DFT results

Compound; Symmetry; Theory; Result
MgVTeO6; P-31c; r²SCAN; "electron density of states mass 6.3 m_e; effective density of conduction states at 300 K 3.9e+20 per cm³; distance to the next conduction band of its spin 0.00 eV; distance to the conduction bottom of the other spin 0.41 eV; hole mass 6.3 m_e; hole density of states mass 8.8 m_e"
C8H4ClN2OTl; P21/c; r2SCAN+rVV10; "electron density of states mass 8.3 m_e; effective density of conduction states at 300 K 6.1e+20 per cm³; distance to the next conduction band 0.00 eV; hole mass 16 m_e; hole density of states mass 11 m_e; effective density of valence states at 300 K 8.6e+20 per cm³"
RbCaLaBr6; P-31c; r2SCAN+rVV10; "electron density of states mass 44 m_e; effective density of conduction states at 300 K 7.3e+21 per cm³; distance to the next conduction band 0.00 eV; hole mass 4.9 m_e; hole density of states mass 11 m_e; effective density of valence states at 300 K 9.2e+20 per cm³"
topaz (Al2SiO4F2); -; r²SCAN; "electron density of states mass 0.46 m_e; effective density of conduction states at 300 K 7.8e+18 per cm³; distance to the next conduction band 1.85 eV; hole mass 2.9 m_e; hole density of states mass 3.3 m_e; effective density of valence states at 300 K 1.5e+20 per cm³"
cesium lead bromide Cs2Pb3Br8; C2/m; r2SCAN+rVV10; "electron density of states mass 0.70 m_e; effective density of conduction states at 300 K 1.5e+19 per cm³; distance to the next conduction band 0.70 eV; hole mass 7.4 m_e; hole density of states mass 8.3 m_e; effective density of valence states at 300 K 6e+20 per cm³"
Ge8Te7Se; R3m; r2SCAN+rVV10; "electron density of states mass 0.26 m_e; effective density of conduction states at 300 K 3.3e+18 per cm³; distance to the next conduction band 0.14 eV; hole mass 0.19 m_e; hole density of states mass 0.99 m_e; effective density of valence states at 300 K 2.5e+19 per cm³"
NaNd4N2I7; Pna21; r2SCAN+rVV10; "electron density of states mass 8.6 m_e; effective density of conduction states at 300 K 6.3e+20 per cm³; distance to the next conduction band 0.00 eV; hole mass 0.91 m_e; hole density of states mass 1.2 m_e; effective density of valence states at 300 K 3.2e+19 per cm³"
potassium manganese chromium sulfide K3MnCr2S6; C2/m; r²SCAN; "electron density of states mass 1.9 m_e; effective density of conduction states at 300 K 6.4e+19 per cm³; distance to the next conduction band of its spin 1.17 eV; distance to the conduction bottom of the other spin 1.17 eV; hole mass 3.5 m_e; hole density of states mass 3.5 m_e"
sodium yttrium uranium telluride Na3Y2UTe6; C2/m; r2SCAN+rVV10; "electron density of states mass 1.0 m_e; effective density of conduction states at 300 K 2.6e+19 per cm³; distance to the next conduction band of its spin 0.00 eV; hole mass 40 m_e; hole density of states mass 16 m_e; effective density of valence states at 300 K 1.6e+21 per cm³"
Li6Co2OF11; P1; r2SCAN+U; "electron density of states mass 6.8 m_e; effective density of conduction states at 300 K 4.4e+20 per cm³; distance to the next conduction band of its spin 0.65 eV; distance to the conduction bottom of the other spin 0.53 eV; hole mass 39 m_e; hole density of states mass 12 m_e"
barium vanadium sulfide Ba3V2S7; P63; r2SCAN+rVV10; "electron density of states mass 5.6 m_e; effective density of conduction states at 300 K 3.4e+20 per cm³; distance to the next conduction band of its spin 0.14 eV; distance to the conduction bottom of the other spin 0.27 eV; hole mass 1.8 m_e; hole density of states mass 4.2 m_e"
C7H15BF3N3O3S; P-1; r2SCAN+rVV10; "electron density of states mass 8.2 m_e; effective density of conduction states at 300 K 5.8e+20 per cm³; distance to the next conduction band 0.06 eV; hole mass 17 m_e; hole density of states mass 14 m_e; effective density of valence states at 300 K 1.3e+21 per cm³"
MgGe2Se3; Immm; r²SCAN; "electron density of states mass 0.54 m_e; effective density of conduction states at 300 K 1e+19 per cm³; distance to the next conduction band 0.20 eV; hole mass 0.16 m_e; hole density of states mass 0.40 m_e; effective density of valence states at 300 K 6.2e+18 per cm³"
RbTmSiSe4; P21/m; r2SCAN+rVV10; "electron density of states mass 1.6 m_e; effective density of conduction states at 300 K 5.1e+19 per cm³; distance to the next conduction band 0.32 eV; hole mass 0.90 m_e; hole density of states mass 1.9 m_e; effective density of valence states at 300 K 6.5e+19 per cm³"
C24H22O4; P-1; r2SCAN+rVV10; "electron density of states mass 4.6 m_e; effective density of conduction states at 300 K 2.5e+20 per cm³; distance to the next conduction band 0.21 eV; hole mass 7.9 m_e; hole density of states mass 7.3 m_e; effective density of valence states at 300 K 5e+20 per cm³"
calcium dysprosium uranium oxide Ca2DyUO6; R3; r2SCAN+U; "electron density of states mass 7.7 m_e; effective density of conduction states at 300 K 5.4e+20 per cm³; distance to the next conduction band of its spin 0.00 eV; distance to the conduction bottom of the other spin 0.20 eV; hole density of states mass 38 m_e; effective density of valence states at 300 K 5.8e+21 per cm³"
potassium copper palladium fluoride KCuPdF6; P2; r²SCAN; "electron density of states mass 14 m_e; effective density of conduction states at 300 K 1.3e+21 per cm³; distance to the next conduction band of its spin 0.43 eV; hole mass 20 m_e; hole density of states mass 12 m_e; effective density of valence states at 300 K 1e+21 per cm³"
rubidium lithium technetium oxide Rb3LiTc2O8; P-3m1; r²SCAN; "electron density of states mass 13 m_e; effective density of conduction states at 300 K 1.2e+21 per cm³; distance to the next conduction band of its spin 0.00 eV; hole mass 13 m_e; hole density of states mass 9.6 m_e; effective density of valence states at 300 K 7.4e+20 per cm³"
strontium tantalum molybdenum oxide Sr2TaMoO6; Fm-3m; r2SCAN+U; "electron density of states mass 1.4 m_e; effective density of conduction states at 300 K 4.3e+19 per cm³; distance to the next conduction band of its spin 0.81 eV; hole mass 1.6 m_e; hole density of states mass 3.1 m_e; effective density of valence states at 300 K 1.3e+20 per cm³"
sodium molybdenum fluoride Na3MoF7; Cm; r2SCAN+U; "electron density of states mass 5.2 m_e; effective density of conduction states at 300 K 3e+20 per cm³; distance to the next conduction band of its spin 1.09 eV; distance to the conduction bottom of the other spin 0.81 eV; hole mass 30 m_e; hole density of states mass 19 m_e"
lithium cerium tin bromide LiCeSnBr6; P-31c; r2SCAN+U; "electron density of states mass 18 m_e; effective density of conduction states at 300 K 2e+21 per cm³; distance to the next conduction band of its spin 0.00 eV; distance to the conduction bottom of the other spin 0.75 eV; hole density of states mass 25 m_e; effective density of valence states at 300 K 3.1e+21 per cm³"
BaMgBe2(BO3)2F2; P-3c1; r²SCAN; "electron density of states mass 0.54 m_e; effective density of conduction states at 300 K 9.8e+18 per cm³; distance to the next conduction band 0.36 eV; hole mass 3.5 m_e; hole density of states mass 4.5 m_e; effective density of valence states at 300 K 2.4e+20 per cm³"
SiP; P-3m1; r2SCAN+rVV10; "electron density of states mass 1.1 m_e; effective density of conduction states at 300 K 2.8e+19 per cm³; distance to the next conduction band 0.20 eV; hole mass 0.44 m_e; hole density of states mass 0.98 m_e; effective density of valence states at 300 K 2.4e+19 per cm³"
Cu10MgO2(PO4)6; P-1; r²SCAN; "electron density of states mass 17 m_e; effective density of conduction states at 300 K 1.7e+21 per cm³; distance to the next conduction band of its spin 0.00 eV; hole mass 38 m_e; hole density of states mass 15 m_e; effective density of valence states at 300 K 1.4e+21 per cm³"